DFT results

Crystal	Symmetry	Case	Method	Remark	Defect formation energy with E_F halfway between the VBM and CBM [eV]
Cu2CdSnSe3S	Cm	F on S's site, in the growth that favours it most	r2SCAN with HSE06 band edges	-	0.98
BiCuS2	Pnma	S_i defect, in the growth environment that most promotes this defect	r2SCAN+rVV10 with HSE06 band edges	-	2.02
ordered MgSe0.2S0.8	I4/mmm	Cl_S defect, Wyckoff site 4e at 0, 0, 0.1, growth conditions giving the lowest defect formation energy	r2SCAN with HSE06 band edges	-	-0.64
cubic ZnIn2S4	Fd-3m	Al on Zn's site, in the growth that favours it most	r2SCAN with HSE06 band edges	-	-0.42
Zn5Te4S	Imm2	Te on Zn's site, site 2a at 0 0 0, in the growth that favours it most	r2SCAN+rVV10 with HSE06 band edges	-	1.40
Sc2GeTe4	C2/m	Te_i defect, in the growth environment that most promotes this defect	r2SCAN+rVV10 with HSE06 band edges	further charges may be stable	1.85
CaZnOS (calcium zinc oxysulfide)	P6_3mc	Ca_Zn defect, in the growth environment that most promotes this defect	r2SCAN with HSE06 band edges	-	1.42
NaI3O8	P-4	V_Na defect, 1c site (0.5, 0.5, 0), in equilibrium with the host's decomposition products	r2SCAN with HSE06 band edges	-	0.43
K2NiF4-type dicalcium germanate	I4/mmm	V_Ca defect, in the growth environment that most promotes this defect	r2SCAN with HSE06 band edges	-	0.73
Mg2B2O5 (dimagnesium diborate)	P-1	Li_Mg defect, 2i site, fractional coordinates 0.27, 0.63, 0.9, growth regime where this defect forms most readily	r2SCAN with HSE06 band edges	further charges may be stable	-0.21
BeSiAsP	Cc	V_P defect, in the growth environment that most promotes this defect	r2SCAN with HSE06 band edges	-	2.71
Mg2CdSe3	Cc	F_Se defect, 4a site (0.37, 0.09, 0.12), most favorable growth conditions for the defect	r2SCAN+rVV10 with HSE06 band edges	further charges may be stable	1.21
Ba2(BO3)Br	P-3m1	V_Br defect, in the growth environment that most promotes this defect	r2SCAN with HSE06 band edges	-	-0.34
rock-salt magnesium monoxide	-	O_i defect, in the growth environment that most promotes this defect	r2SCAN with HSE06 band edges	further charges may be stable	3.76
layered perovskite Ca3Ti2O7	-	V_O defect, 4a site (0, 0.32, 0.55), most favorable growth conditions for the defect	r2SCAN with HSE06 band edges	further charges may be stable	-3.00
CaV2O6 (calcium metavanadate)	C2/m	H_i defect, in the growth environment that most promotes this defect	r2SCAN with HSE06 band edges	-	-0.30
SrSeO4 (strontium selenate)	P2_1/c	Sr_i defect, in equilibrium with the competing phases the host would decompose into	r2SCAN with HSE06 band edges	further charges may be stable	2.71
Mg3SeS2	Immm	F on Se's site, in the growth that favours it most	r2SCAN with HSE06 band edges	further charges may be stable	0.36
Ag2BeSnSe4	I-4	Sb on Sn's site, in the growth that favours it most	r2SCAN+rVV10 with HSE06 band edges	-	0.75
AgZnGaTe3	Cm	Zn_Ga defect, in the growth environment that most promotes this defect	r2SCAN+rVV10 with HSE06 band edges	-	-0.14
ZnBeSe2	I-42d	Se on Zn's site, in the growth that favours it most	r2SCAN with HSE06 band edges	-	1.93
AgZnVO4	I-4	F_O defect, in equilibrium with the competing phases the host would decompose into	r2SCAN with HSE06 band edges	-	1.31
AgMnO4 (silver(I) permanganate)	P2_1/c	C_O defect, Wyckoff 4e, x = 0.2, y = 0.65, z = 0.09, equilibrated with the competing phases the compound would decompose into	r2SCAN with HSE06 band edges	-	7.62
luzonite Cu3AsS4	-	S_As defect, in the growth environment that most promotes this defect	r2SCAN with HSE06 band edges	further charges may be stable	1.69
Al5C3N	P63/mmc	C vacancy, site 4f at 1/3 2/3 0.14, in the growth that favours it most	r2SCAN with HSE06 band edges	-	0.99
Hg2P2Se6	C2/c	O on Se's site, site 8f at 0.21 0.11 0.16, in the growth that favours it most	r2SCAN+rVV10 with HSE06 band edges	-	0.70
AgCdAlTe3	Cm	N on Te's site, site 2a at 0.16 0 0.88, in the growth that favours it most	r2SCAN+rVV10 with HSE06 band edges	further charges may be stable	2.91
CaIn2F8	C2/m	H_i defect, in the growth environment that most promotes this defect	r2SCAN with HSE06 band edges	-	-0.46
KCu2NbSe4	Ama2	F_Se defect, Wyckoff position 4b at (0.25, 0.29, 0.49), most favourable chemical potential limit for the defect	r2SCAN+rVV10 with HSE06 band edges	-	1.61
CuAu-ordered GaSb0.5As0.5	-	O_Sb defect, in the growth environment that most promotes this defect	r2SCAN+rVV10 with HSE06 band edges	further charges may be stable	1.99
MgCdTe2	P-4m2	Li on Mg's site, in the growth that favours it most	r2SCAN+rVV10 with HSE06 band edges	further charges may be stable	0.22
2H-MoSeS	P63mc	Se vacancy, in the growth that favours it most	r2SCAN+rVV10 with HSE06 band edges	-	1.69